Q: What does r2SCAN give for monoclinic LiBeH3 [C2]?
A: The average H2 desorption energy for complete release is 0.92 eV per molecule and the total mass fraction releasable as H2 is 15.94 %.

Task: estimate the r2SCAN+rVV10 result for Na3AlH6 [P21/c].
Answer: average H2 desorption energy for complete release 0.95 eV per molecule